Computed values

Fr$_{2}$RbV$_{3}$F$_{12}$ (R$\bar{3}$, No. 148) | r2SCAN+U | valence-band separation E$_{v1}$ − E$_{v2}$ within the VBM spin channel 0.00 eV